Calculations on SrCuIn (C2/m, no. 12) with r²SCAN yield a width of hyperbolic range of 0.00 eV and a mean interband ε2 from 800 to 2500 nm of 31.
Calculations on Bi3S4Cl (C2/m) with r2SCAN shifted to the HSE06 gap + SOC yield a refractive index at 589 nm (at 44° from c) of 4.17, a refractive index at 589 nm (along b) of 4.57 and a refractive index at 589 nm (at 22° from a) of 4.70.
With r²SCAN, we obtain for Ca5Cu2Ir2O12 (P1, no. 1) a sizes of spin moments (with spin-orbit coupling, Cu) of 0.61 μB and a sizes of spin moments (with spin-orbit coupling, Ir) of 0.69 μB.
Calculations on Mn5O8 (C2/m, no. 12) with HSE06 (on a learned potential's structures, which DFT didn't relax again where its forces were small, with any size correction from that potential's own relaxations, and in HSE06's lattice) yield a migration barrier for interstitial Cu along the easiest path, by HSE06 of 0.199 eV.